DFT results

Within r²SCAN, Mg2Zr7 [P-31m] is found to have a net moment per formula unit of 0.00 μB.
HfRhSi [Pnma] was studied in r²SCAN, where its total spin moment equals 0.00 μB per formula unit.